DFT-PBEsol run on orthorhombic WMoSO₃ [Amm2, No. 38] finished: unit cell volume (12 atoms) = 150.0 Å³
PET-OMat-S (machine-learned potential) run on orthorhombic lithium iodide (LiI) [Cmcm, No. 63] (remark: doubtful: it relaxed to a cell whose proportions differ from the given one's by over 8%) finished: conventional cell volume = 269.5 Å³, number of atoms in the cell = 8, volume per atom = 33.68 Å³
DFT-r2SCAN run on triclinic Ba₈Cu₃Ag₃Zn₂ [P1, No. 1] finished: conventional cell volume (Z = 1) = 564.4 Å³
SevenNet-l3i5 (machine-learned potential) run on tetragonal Ba₂ZrTiO₆ [P4/mmm, No. 123] finished: cell volume V = 143.3 Å³, number of formula units Z = 1
r2SCAN+U run on orthorhombic yttrium manganate [Pnma, No. 62] finished: unit cell volume (20 atoms) = 227.6 Å³, volume per atom = 11.38 Å³
rigid-ion Morse (force field) run on orthorhombic tridymite (silicon(IV) oxide) [C222₁, No. 20] finished: cell volume V = 364.2 Å³, number of atoms in the cell = 24, volume per atom = 15.17 Å³
DFT-PBEsol run on Fe3Ni5 [Cmmm] finished: conventional cell volume (Z = 2) = 171.0 Å³, volume per atom = 10.68 Å³
DFT-PBEsol run on hexagonal dimanganese phosphide (Mn₂P) [P6̄2m, No. 189] finished: unit cell volume = 99.54 Å³, number of atoms in the cell = 9
DFT-PBEsol run on monoclinic ZrV₂Te₄ [Cm, No. 8] finished: unit-cell volume = 334.8 Å³, number of formula units Z = 2, volume per atom = 23.92 Å³
DFT-HSE06 run on cubic Hf₃TiRh₄Sb₄ [P4̄3m, No. 215] finished: volume of the conventional unit cell = 239.2 Å³, number of formula units Z = 1
DFT-HSE06 run on orthorhombic Mg₃Y₆Cu₂Ni [Cmmm, No. 65] finished: volume of the conventional unit cell (Z = 2) = 585.6 Å³, volume per atom = 24.40 Å³
MACE-MPA-0 (machine-learned potential) run on rhombohedral InGaC₃N₆ [R3c, No. 161] finished: unit-cell volume (hexagonal axes) = 864.3 Å³, number of atoms in the cell = 66
MACE-MPA-0 (machine-learned potential) run on tetragonal BeMg₃Se₄ [I4̄2m, No. 121] finished: unit cell volume (Z = 2) = 391.7 Å³
PET-MAD-S 1.6 (machine-learned potential) run on cubic titanium disulphide [Fd3̄m, No. 227] finished: cell volume = 941.2 Å³, number of atoms in the cell = 48, volume per atom = 19.61 Å³
optB88-vdW run on orthorhombic elemental sulfur (S) [Cmme, No. 67] finished: volume of the conventional unit cell = 196.6 Å³, number of atoms in the cell = 8
DFT (LDA) run on tetragonal ZrIr₂Ga [P4/mmm, No. 123] finished: cell volume = 60.89 Å³, number of formula units Z = 1
DFT-HSE06 run on tetragonal mercuric tungstate (HgWO₄) [I4₁/a, No. 88] finished: unit cell volume = 315.8 Å³, number of formula units Z = 4
DFT (LDA) run on orthorhombic LaY₂RhPd₂Ge₃ [Amm2, No. 38] finished: volume of the unit cell = 339.5 Å³, number of formula units Z = 2, volume per atom = 18.86 Å³
r2SCAN+rVV10 run on monoclinic C₁₃H₁₈N₂O [P2₁, No. 4] finished: unit cell volume (68 atoms) = 548.1 Å³
DFT-r2SCAN run on monoclinic Lu₂TaNbO₈ [P2, No. 3] finished: unit cell volume = 142.5 Å³, number of formula units Z = 1
r2SCAN+rVV10 run on cubic Cs₂TaI₆ [Fm3̄m, No. 225] finished: cell volume = 1511 Å³, number of atoms in the cell = 36, volume per atom = 41.97 Å³
DFT-r2SCAN run on monoclinic RaBa₃N₂F₂ [Cm, No. 8] finished: volume of the unit cell = 376.3 Å³, number of formula units Z = 2, volume per atom = 23.52 Å³
DFT-r2SCAN run on monoclinic Ag₂SiSe₃ [P2₁/c, No. 14] finished: volume of the unit cell (Z = 4) = 584.6 Å³
r2SCAN+rVV10 run on orthorhombic Rb₂PtAs [Cmcm, No. 63] finished: unit cell volume = 468.8 Å³, number of formula units Z = 4
MACE-MPA-0 (machine-learned potential) run on tetragonal Nb₄IrCu₃ [P4/mmm, No. 123] finished: volume of the unit cell = 122.6 Å³, number of atoms in the cell = 8
PBE+U run on cubic europium dihydride (EuH₂) [Fm3̄m, No. 225] finished: unit-cell volume (Z = 4) = 192.0 Å³
SG4 run on tetragonal PdLi₈ [I4/mmm, No. 139] finished: conventional cell volume = 311.2 Å³, number of atoms in the cell = 18
DFT-r2SCAN run on Zr2Ti2CN3 [R3m] finished: cell volume (hexagonal axes, Z = 3) = 264.8 Å³, volume per atom = 11.03 Å³
DFT-r2SCAN run on orthorhombic Pd₂NiAl [Fmmm, No. 69] finished: unit cell volume = 426.6 Å³, number of atoms in the cell = 32, volume per atom = 13.33 Å³
MACE-MPA-0 (machine-learned potential) run on monoclinic AgMgHBr₂ [P2/m, No. 10] finished: unit cell volume (Z = 1) = 110.6 Å³
r2SCAN+U run on monoclinic Li₄Ni(AsO₄)₂ [P2₁/c, No. 14] finished: unit cell volume (Z = 4) = 698.4 Å³
DFT-r2SCAN run on NaNbO3 [Pna21] finished: unit cell volume (20 atoms) = 236.8 Å³